Simulation summary

HfCdBi (space group P4/nmm)
functional: PBEsol with the coupling to phonons
Sommerfeld coefficient: 3.61 mJ/(mol K²)

rock-salt ScAs (space group Fm-3m)
functional: PBEsol with the coupling to phonons
Sommerfeld coefficient: 0.73 mJ/(mol K²)

InGe7 (space group P-43m)
functional: PBEsol with the coupling to phonons
Sommerfeld coefficient: 12.69 mJ/(mol K²)

Li3Ga4 (space group R3m)
functional: PBEsol with the coupling to phonons
Sommerfeld coefficient: 5.16 mJ/(mol K²)

Li$_3$Cu$_2$Al (space group P$\bar{3}$m1)
functional: PBEsol with the coupling to phonons
Sommerfeld coefficient: 7.47 mJ/(mol K²)

Zr$_6$ReBi$_2$ (space group P$\bar{6}$2m)
functional: PBEsol with the coupling to phonons
Sommerfeld coefficient: 85.78 mJ/(mol K²)

L10 ZrHg
functional: PBEsol with the coupling to phonons
Sommerfeld coefficient: 6.67 mJ/(mol K²)

ReBe$_4$Si (space group F$\bar{4}$3m)
functional: PBEsol with the coupling to phonons
Sommerfeld coefficient: 8.52 mJ/(mol K²)

YCuSi (space group P6$_3$/mmc)
functional: PBEsol with the coupling to phonons
Sommerfeld coefficient: 4.26 mJ/(mol K²)

Ir$_2$BeSi (space group Fm$\bar{3}$m)
functional: PBEsol with the coupling to phonons
Sommerfeld coefficient: 3.11 mJ/(mol K²)

BaRhSi (space group P4/nmm)
functional: PBEsol with the coupling to phonons
Sommerfeld coefficient: 7.45 mJ/(mol K²)

LuTl3 (space group Pm-3m)
functional: PBEsol with the coupling to phonons
Sommerfeld coefficient: 7.83 mJ/(mol K²)

milotaite (PdSbSe)
functional: PBEsol with the coupling to phonons
Sommerfeld coefficient: 4.34 mJ/(mol K²)

SrCd (space group Pm$\bar{3}$m)
functional: PBEsol with the coupling to phonons
Sommerfeld coefficient: 4.54 mJ/(mol K²)

YZrAs$_2$ (space group R$\bar{3}$m)
functional: PBEsol with the coupling to phonons
Sommerfeld coefficient: 6.20 mJ/(mol K²)

hafnium diantimonide (HfSb$_2$) (space group P4/nmm)
functional: PBEsol with the coupling to phonons
Sommerfeld coefficient: 4.38 mJ/(mol K²)

SrRu2Si2 (space group I4/mmm)
functional: PBEsol with the coupling to phonons
Sommerfeld coefficient: 5.73 mJ/(mol K²)

dihafnium silicide (Hf$_2$Si) (space group I4/mcm)
functional: PBEsol with the coupling to phonons
Sommerfeld coefficient: 3.83 mJ/(mol K²)

CaPt (space group P6$_3$/mmc)
functional: PBEsol with the coupling to phonons
Sommerfeld coefficient: 1.98 mJ/(mol K²)

LiBe$_2$P$_2$ (space group P$\bar{3}$m1)
functional: PBEsol with the coupling to phonons
Sommerfeld coefficient: 6.00 mJ/(mol K²)

LiN (space group Pmmm)
functional: PBEsol with the coupling to phonons
Sommerfeld coefficient: 1.27 mJ/(mol K²)